Computed values

At the DFT (r2SCAN) level, Nd2Tb4O9 (C2/m) (remark: 4f moments left out) shows a net magnetic moment of 0.00 μB/formula unit. According to DFT (r2SCAN), CoPtF6 (R-3) has a net magnetic moment of 3.00 μB/formula unit. According to DFT (r2SCAN), KPrP4O12 (P21) (remark: 4f moments left out) has a net magnetic moment of 0.00 μB/formula unit. According to DFT (PBEsol), Mn4AuB4 (Immm) has a net magnetic moment of 0.00 μB/formula unit. According to r²SCAN+U, brownmillerite dicalcium ferrite has a net magnetic moment of 0.00 μB/formula unit. According to DFT (r2SCAN), Eu4O4SeS (C2/m) (remark: another spin order may be lower) has a net magnetic moment of 24.0 μB/formula unit. According to DFT (r2SCAN), Ti3Co4Be7Si (Immm) has a net magnetic moment of 0.00 μB/formula unit. According to DFT (r2SCAN), HfTiTaFe (Fmmm) (remark: another spin order may be lower) has a net magnetic moment of 0.81 μB/formula unit. According to DFT (PBE), MgMnF4 (Cmmm) has a net magnetic moment of 5.00 μB/formula unit. According to hybrid DFT (HSE06), Ba2PdThO6 (Fm-3m) has a net magnetic moment of 0.00 μB/formula unit. At the DFT (r2SCAN) level, Ga5Sb4P (I-4) shows a net magnetic moment of 0.00 μB/formula unit. According to DFT (r2SCAN), YCuW2O8 (P2/c) has a net magnetic moment of 0.00 μB/formula unit.